Crystal & Symmetry & measured & Functional & Remark & ΔH_f [eV atom⁻¹] \\
\hline
Cs2MoI2Cl4 & I4/mmm, no. 139 & - & r2SCAN+U+rVV10 & - & -1.49 \\
Cu2InScO4 & P2/m, no. 10 & - & BLYP & doubtful: it includes the strain energy of another functional's geometry & -1.86 \\
RbZnInO3 & P2_1/m, no. 11 & - & DFT-r2SCAN & - & -1.61 \\
delta-molybdenum monocarbide & - & MoC (phase not stated): formation enthalpy = -2 kcal/mol (298 K) & DFT-r2SCAN & - & 0.16 \\
diantimony pentoxide & Pbam, no. 55 & Sb2O5 (C2/c): formation enthalpy = -234 kcal/mol (298 K) & DFT-PBEsol & - & -1.21 \\
ZnGa2SiP4 & I-42m, no. 121 & - & rev-vdW-DF2 & - & -0.36 \\
C8H16FeN4Na2O4S2 & P21/c & - & r2SCAN+rVV10 & - & -0.41 \\
RbSnAs & P6_3mc, no. 186 & - & r2SCAN+rVV10 & - & -0.49 \\